Computed values

- brannerite-type cadmium metavanadate: DFT-r2SCAN average Bader charge of Cd 1.46 e, average Bader charge of V 2.33 e, average Bader charge of O -1.02 e
- tetragonal Y₂MnNi₃Ga₄ (space group P4̄m2): DFT-r2SCAN average Bader charge of Y 1.73 e, average Bader charge of Mn 0.33 e, average Bader charge of Ni -0.80 e, average Bader charge of Ga -0.35 e